Computed values

Cu2SiO4 in I4_1/amd, no. 141
functional: r²SCAN+U
density: 5.41 g/cm3
formation energy ΔE_cp relative to the most competing phases: 107 meV/atom

ScZrRuCu in P4/nmm, no. 129
functional: DFT-r2SCAN
density: 7.31 g/cm3
formation energy ΔE_cp relative to the most competing phases: 50 meV/atom
E_coh per atom: 5.41 eV/atom
density of states at the Fermi level: 0.56 per eV per atom

Zr9Pt11 in I4/m, no. 87
functional: DFT-r2SCAN
remark: elastically unstable
density: 13.3 g/cm3

ternary skutterudite Ge3Ir2Se3 in R-3
functional: DFT-r2SCAN
density: 8.73 g/cm3
formation energy ΔE_cp relative to the most competing phases: -84 meV/atom
E_coh per atom: 4.71 eV/atom
expt.: IrGe1.5Se1.5 (alloy, skutterudite-type): density = 8.89 g/cm³ (298 K, X-ray diffraction)

MgIn2S4 in I-4
functional: DFT-r2SCAN
density: 3.549 g/cm3
avg. NN distance r_NN: 2.463 angstrom
a: 5.654 angstrom
c lattice constant: 11.19 angstrom
mean nearest-neighbour (NN) distance of sulfur for a coordination number of 3: 2.470 angstrom
expt.: MgIn2S4 (spinel, Fd-3m): density = 4.132 g/cm³ (X-ray density)

Ba4Ir2Pt2C3N in Fmmm, no. 69
functional: DFT-r2SCAN
density: 8.730 g/cm3
avg. NN distance r_NN: 2.234 angstrom
a: 7.691 angstrom
lattice constant b: 7.754 angstrom
c lattice constant: 17.53 angstrom
average distance from the Ba site to its 4 nearest neighbors: 2.921 angstrom

ZrTiIr4Cu2 in P4/mmm, no. 123, 2 + 2 superlattice
functional: DFT-r2SCAN
density: 14.90 g/cm3
avg. NN distance r_NN: 2.680 angstrom
a: 3.968 angstrom
c lattice constant: 14.65 angstrom
mean nearest-neighbour (NN) distance of zirconium for a coordination number of 12: 2.772 angstrom
mean nearest-neighbour (NN) distance of titanium for a coordination number of 12: 2.699 angstrom

hcp Sr in P6_3/mmc, no. 194
functional: DFT-r2SCAN
density: 2.55 g/cm3
density of states at the Fermi level: 1.043 per eV per atom
expt.: density = 2.55 g/cm³ (hcp, 521 K, X-ray)